Calculated properties

Q: What does PET-OMat-S (machine-learned potential) give for CsTlIn$_2$Br$_4$ (P2/m, monoclinic)?
A: The unit-cell volume (Z = 1) is 328.7 Å³ and the volume per atom is 41.08 Å³.

Task: estimate the rVV10 result for Li2CdZnP2 (R3m).
Answer: cell volume V (hexagonal axes) 320.4 Å³, number of atoms in the cell 18 and volume per atom 17.80 Å³

Q: What does DFT (r2SCAN) give for Ho2O2Se (P-3m1)?
A: The unit cell volume (5 atoms) is 84.45 Å³.

Q: What does mBEEF give for AgAlGeSe$_4$ (I-4, tetragonal)?
A: The unit cell volume (Z = 2) is 366.2 Å³ and the volume per atom is 26.15 Å³.

Q: What does MACE-MPA-0 (machine-learned potential) give for MoTlO$_4$ (Cmmm, orthorhombic)?
A: The volume of the conventional unit cell is 161.7 Å³ and the number of formula units Z is 2.

Task: estimate the DFT (r2SCAN) result for Cd$_3$As$_2$O$_8$ (P-1, triclinic).
Answer: conventional cell volume (13 atoms) 185.1 Å³ and volume per atom 14.23 Å³

Q: What does DFT (r2SCAN) give for BaCaMg$_2$Pd (P4/mmm, tetragonal)?
A: The volume of the conventional unit cell is 153.8 Å³ and the number of formula units Z is 1.

Q: What does r2SCAN+rVV10 give for CaPb2Po3 (P-3m1)?
A: The volume of the conventional unit cell (Z = 1) is 215.3 Å³.

Task: estimate the DFT (LDA) result for Ge$_3$Sn$_2$SiN$_8$ (Pm, monoclinic).
Answer: volume of the conventional unit cell (14 atoms) 179.5 Å³ and volume per atom 12.82 Å³

Task: estimate the DFT (r2SCAN) result for RuPt$_2$CoGe$_2$ (P-6m2, hexagonal).
Answer: unit cell volume (6 atoms) 83.40 Å³ and volume per atom 13.90 Å³

Task: estimate the r2SCAN+D3(BJ) result for PtSeS (P3m1).
Answer: unit cell volume (3 atoms) 59.01 Å³

Task: estimate the PET-MAD-S 1.6 (machine-learned potential) result for CdSnPBi (R3m, rhombohedral).
Answer: cell volume V (hexagonal axes, 12 atoms) 380.5 Å³

Q: What does HSE12s give for Ag$_8$Sn (I4/mmm, tetragonal)?
A: The volume of the conventional unit cell (18 atoms) is 332.2 Å³.

Task: estimate the r2SCAN+rVV10 result for As$_8$Te$_3$ (R-3m, rhombohedral).
Answer: unit cell volume (hexagonal axes, Z = 3) 806.9 Å³

Q: What does SevenNet-0 (machine-learned potential) give for Hf$_3$C$_2$ (P6$_3$/mmc, hexagonal)?
A: The cell volume is 156.7 Å³ and the number of atoms in the cell is 10.

Q: What does DFT (r2SCAN) give for Dy$_2$Fe$_3$Ni (R-3m, rhombohedral)?
A: The conventional cell volume (hexagonal axes, 18 atoms) is 290.9 Å³ and the volume per atom is 16.16 Å³.